DFT results

At the r²SCAN level, a (10-11) slab of iridium (Ir) [P6_3/mmc, hexagonal] (outermost layer a half-occupied layer of Ir, subsurface Ir and Ir) shows an outer atoms move out from slab middle (Ir) of -0.20 Å.
According to r²SCAN, the (110) surface of BiFeO4 [I41md] (ending in 2 O over BiFe) has an outer atoms move out from slab middle (O) of -0.02 Å.
At the r²SCAN level, Cu2Lu(011) surface [Imma, orthorhombic] (outermost layer LuCu, subsurface Cu) shows an outer atoms move out from slab middle (Cu) of -0.21 Å and an outer atoms move out from slab middle (Lu) of -0.08 Å.
At the r²SCAN+rVV10 level, C26H22Bi2Br6S4(-113) surface [P-1, triclinic] (outermost layer H, subsurface H2S) shows an outer atoms move out from slab middle (H) of -0.07 Å.